Ag3Cr2O8 (P21/c)
functional: DFT (r2SCAN)
net moment: 0.00 μB per atom

CrSc2ZnO6 (C2/c)
functional: r2SCAN+U
net moment: 0.20 μB per atom

BiMg35O36 (I4/mmm)
functional: DFT (r2SCAN)
remark: the magnetic order is undecided
net moment: 0.01 μB per atom

Cr2N (P-31m)
functional: DFT (PBE)
remark: in its own antiferromagnetic order
net moment: 0.00 μB per atom

GaIn2Ni9 (P4/mmm)
functional: DFT (r2SCAN)
net moment: 0.23 μB per atom

Zr2Y2O7 (Pm)
functional: DFT (r2SCAN)
net moment: 0.00 μB per atom

CuNi9Ti2 (P4/mmm)
functional: DFT (r2SCAN)
net moment: 0.16 μB per atom

RuPrBa2O6 (P4/mmm), P4/mmm ordered phase, 67% dissimilar pairs
functional: mBEEF
net moment: 0.31 μB per atom

2H-TaLiSe2 (P6_3/mmc)
functional: hybrid DFT (HSE06)
net moment: 0.00 μB per atom

BiGeTe2I (R3m)
functional: r2SCAN+D4
net moment: 0.00 μB per atom

C14H14CoN2O4 (P-1)
functional: r2SCAN+rVV10
net moment: 0.00 μB per atom

NiCo5Ir (Cmmm)
functional: DFT (PBEsol)
net moment: 1.17 μB per atom

SnGaO2 (P6_3/mmc)
functional: r2SCAN+rVV10
net moment: 0.00 μB per atom

Fe2Ti3Hf2 (C2/m)
functional: DFT (r2SCAN)
net moment: 0.00 μB per atom

Au4Cu6Pt13Na10Cs2 (C2/m)
functional: DFT (r2SCAN)
net moment: 0.00 μB per atom

OsTl3F8 (P6_3mc)
functional: DFT (r2SCAN)
net moment: 0.00 μB per atom